Computed values

Crystal, Space group, Functional, Remark, Result
La3Pt2NiIn3, P-62m, PBEsol, -, conventional cell volume 203.7 Å³; number of formula units Z 1; volume per atom 22.63 Å³
C15 TaV2, Fd-3m, PBEsol, -, unit cell volume (Z = 8) 350.6 Å³; volume per atom 14.61 Å³
AgLiP2Sr2, Pmm2, PET-MAD-S 1.6 (machine-learned potential), -, conventional cell volume (12 atoms) 276.5 Å³
SrFeIrP2, I-4m2, HSE06, -, volume of the conventional unit cell (Z = 2) 174.3 Å³
Si2WZr, Pmc21, PBEsol, doubtful: it relaxed to a cell whose proportions differ from the given one's by over 8%, cell volume (Z = 2) 124.2 Å³
CdHgSe3Zn, C222, PBEsol, -, unit-cell volume 633.8 Å³; number of atoms in the cell 24
ordered CsNa0.5Li0.5ZnO2, Cm, MACE-MPA-0 (machine-learned potential), -, unit cell volume 346.5 Å³; number of atoms in the cell 20
Cu2NiPt, P4/mmm, r²SCAN+rVV10, -, unit cell volume (Z = 1) 48.39 Å³
AgGaSe4Si, I-4, r2SCAN, -, volume of the conventional unit cell 349.6 Å³; number of formula units Z 2
AlGe2O6Ta, Fm-3m, PBEsol, -, unit cell volume (40 atoms) 448.5 Å³
AlIO, Pmmn, rev-vdW-DF2, -, unit cell volume 115.9 Å³; number of formula units Z 2
ClCrGaO4V, P-1, r²SCAN+U, -, cell volume (Z = 2) 208.5 Å³
MgPd2Zr, Cmmm, PET-OMAD-S (machine-learned potential), -, unit cell volume 273.9 Å³; number of formula units Z 4
Pb2SnMgTe4, C2/m, PBEsol, -, unit cell volume (Z = 2) 495.4 Å³
GePt3, C2/m, PBEsol, -, volume of the conventional unit cell 241.1 Å³; number of formula units Z 4
N2NbRu, P-6m2, PBEsol, -, conventional cell volume 41.18 Å³; number of formula units Z 1
Zr4CP4, I4/mmm, PBEsol, -, volume of the unit cell 424.8 Å³; number of atoms in the cell 18
CoPdSi2, Pmc21, HISS, -, volume of the conventional unit cell (Z = 2) 101.6 Å³
AlPdSm, Pnma, r2SCAN, -, volume of the unit cell 246.2 Å³; number of atoms in the cell 12
C16Hf16Sb8Ta4Tl, R3m, r²SCAN+rVV10, -, unit cell volume (hexagonal axes) 2302 Å³; number of atoms in the cell 135; volume per atom 17.05 Å³
Al4Mo, Cm, r2SCAN, -, cell volume (30 atoms) 474.9 Å³; volume per atom 15.83 Å³
La2SSe2, P-6m2, PBE, -, unit cell volume (Z = 1) 175.6 Å³
F2TeTh, Pmmn, r2SCAN, -, cell volume V (8 atoms) 156.1 Å³
Ga2SnBi2, I4/mmm, vdW-DF-cx, -, unit-cell volume 267.3 Å³; number of formula units Z 2